Computed values

Crystal, Space group, Method, Remark, Result
chalcopyrite GaAlAs2, I-42d, r²SCAN, -, conventional cell volume 365.1 Å³; number of formula units Z 4
monoclinic In2GaP3, Cm, PBE+D3, -, conventional cell volume (Z = 4) 584.8 Å³
L12 Fe3Au, -, r²SCAN, -, conventional cell volume 53.96 Å³; number of formula units Z 1
LuCoGa5, P4/mmm, mBEEF, -, conventional cell volume 114.2 Å³; number of formula units Z 1; volume per atom 16.32 Å³
Sr4ZnCdSn4O2S12, P-4, GGA-PBEsol, -, conventional cell volume 594.1 Å³; number of formula units Z 1
tetragonal BaMg2P2, I4/mmm, HSEsol, -, conventional cell volume (10 atoms) 233.4 Å³
ε-TiO, -, AM05, -, conventional cell volume 60.65 Å³; number of atoms in the cell 6; volume per atom 10.11 Å³
In3GaSe4, P3m1, PBE+D3(BJ), -, conventional cell volume 225.6 Å³; number of atoms in the cell 8
trigonal MgCdSi, P3, r²SCAN, -, conventional cell volume 1594 Å³; number of atoms in the cell 75
fluorite-type LaH2, Fm-3m, MACE-MPA-0 (machine-learned potential), -, conventional cell volume 177.4 Å³; number of atoms in the cell 12
monoclinic Sc2GaN3, C2/m, LAK, -, conventional cell volume 264.9 Å³; number of formula units Z 4
tetragonal Ti8Mo2NiPt, I4/mmm, GGA-PBEsol, -, conventional cell volume 366.4 Å³; number of atoms in the cell 24
orthorhombic Zr2AgIn5, Pbam, r²SCAN, -, conventional cell volume (Z = 2) 341.6 Å³
LaMn2Si2, I4/mmm, r²SCAN, doubtful, conventional cell volume (10 atoms) 174.3 Å³
monoclinic NaSbTe2, C2/c, GGA-PBEsol, -, conventional cell volume 494.6 Å³; number of formula units Z 4; volume per atom 30.91 Å³
orthorhombic PrIr2B2, Fddd, GGA-PBE, -, conventional cell volume 612.4 Å³; number of atoms in the cell 40; volume per atom 15.31 Å³